At the DFT (r2SCAN) level, Ag2InTeSe4 in I-4m2, tetragonal shows a states at Fermi level with spin-orbit coupling of 0.28 per eV per atom.

According to DFT (r2SCAN), Au2AsP2 in C2/m, monoclinic has a states at Fermi level with spin-orbit coupling of 0.014 per eV per atom.